First-principles data

## Tl$_{2}$H$_{2}$I$_{3}$Br (Fmm2, no. 42)
r2SCAN results
unit cell volume: 1048 Å³
number of formula units Z: 4

## Pb2RuTiO6 (I4/m)
MACE-MPA-0 (machine-learned potential) results
unit cell volume (20 atoms): 253.2 Å³
volume per atom: 12.66 Å³